When Sc4In2N in I4/mmm is calculated with r2SCAN+rVV10, the unit cell volume is 286.0 Å³ and the number of formula units Z is 2.
When hexagonal SrHgSn in P63mc, no. 186 is calculated with r2SCANh, the unit cell volume is 174.6 Å³ and the number of atoms in the cell is 6.
When CrB-type ZrPd is calculated with HSE06+D3, the unit cell volume (8 atoms) is 143.8 Å³.
When tetragonal TiAgCuAl in P4mm, no. 99 is calculated with GGA-PBE, the unit cell volume is 61.71 Å³, the number of atoms in the cell is 4 and the volume per atom is 15.43 Å³.
We ran SevenNet-l3i5 (machine-learned potential) on Li2GaAlO4 in C2/m and found that its unit cell volume is 140.3 Å³ and its number of formula units Z is 2.
We ran N12 on orthorhombic MnNiO2 in Cmmm, no. 65 and found that its unit cell volume is 147.1 Å³ and its number of atoms in the cell is 16.
When tetragonal LaPdPb2 in P4/mmm, no. 123 is calculated with LDA, the unit cell volume (4 atoms) is 97.41 Å³.
We ran r²SCAN on tetragonal BaLa2Se4 in I-42d, no. 122 and found that its unit cell volume (Z = 4) is 806.4 Å³.